Simulation summary

rhombohedral Li2TaVO6 (space group R3, no. 146)
functional: DFT-LDA
volume of the conventional unit cell (hexagonal axes): 287.1 Å³
number of formula units Z: 3

CuInTe2 (space group I-42d)
functional: r2SCAN meta-GGA
unit-cell volume: 485.0 Å³
number of formula units Z: 4
volume per atom: 30.31 Å³

trigonal InGaAlAs3 (space group P3m1, no. 156)
functional: PET-OMat-S (machine-learned potential)
unit cell volume (6 atoms): 153.6 Å³
volume per atom: 25.60 Å³

rhombohedral Hg4BeSeTe4 (space group R3m, no. 160)
functional: r2SCAN meta-GGA
volume of the unit cell (hexagonal axes): 950.5 Å³
number of formula units Z: 3

tetragonal MgGa8 (space group I4/mmm, no. 139)
functional: DFT (PBEsol)
unit cell volume: 320.7 Å³
number of formula units Z: 2
volume per atom: 17.82 Å³

tetragonal GeZr2C2Sn (space group I-4m2, no. 119)
functional: HSE06 hybrid DFT
cell volume: 231.0 Å³
number of formula units Z: 2

orthorhombic ThTi2N4 (space group Pbcm, no. 57)
functional: r2SCAN meta-GGA
unit cell volume: 333.8 Å³
number of formula units Z: 4

monoclinic Li2HgSiSe3Te (space group Cm, no. 8)
functional: DFT (PBEsol)
conventional cell volume (Z = 2): 399.3 Å³

TiCoSn (space group Pnma)
functional: r2SCAN meta-GGA
unit cell volume (Z = 4): 199.3 Å³
volume per atom: 16.61 Å³

monoclinic Al4PAsSb2 (space group Cm, no. 8)
functional: MACE-MPA-0+D3(BJ) (machine-learned potential)
cell volume: 395.1 Å³
number of formula units Z: 2

rhombohedral Sr2La2CuW2O12 (space group R-3m, no. 166)
functional: r2SCAN meta-GGA
volume of the conventional unit cell (hexagonal axes): 722.9 Å³
number of atoms in the cell: 57
volume per atom: 12.68 Å³

MoPt2-type WPt2
functional: r2SCAN meta-GGA
unit cell volume (Z = 2): 91.34 Å³
volume per atom: 15.22 Å³